{"formula": "monoclinic ZrO2", "sg": "P21/c", "case": "Ca on Zr's site next to Ti on Zr's site", "xc": "HSE", "remark": "shallow levels aren't counted", "lowest stable charge state [e]": -3}
{"formula": "hexagonal La2O3", "case": "Ge-Zr pair (Ge_La–Zr_La)", "xc": "HSE", "remark": "shallow levels aren't counted", "lowest stable charge state [e]": -2}
{"formula": "monoclinic HfO2", "case": "In atom occupying a Hf lattice site", "xc": "HSE", "remark": "shallow levels aren't counted", "lowest stable charge state [e]": -1}
{"formula": "Si2N2O", "sg": "Cmc2_1", "case": "C-H pair (C_N–H_i)", "xc": "HSE", "remark": "C_N–H_i(-2) is lower with its parts further apart; shallow levels aren't counted", "lowest stable charge state [e]": -2}
{"formula": "anatase TiO2", "sg": "I4_1/amd", "case": "Mg-Nb pair (Mg_Ti–Nb_Ti)", "xc": "HSE", "remark": "shallow levels aren't counted", "lowest stable charge state [e]": -1}
{"formula": "4H-SiC", "sg": "P6_3mc", "case": "As-As pair (As_Si–As_Si)", "xc": "HSE", "remark": "a level of As_Si–As_Si(0) may be missing; shallow levels aren't counted", "lowest stable charge state [e]": 0}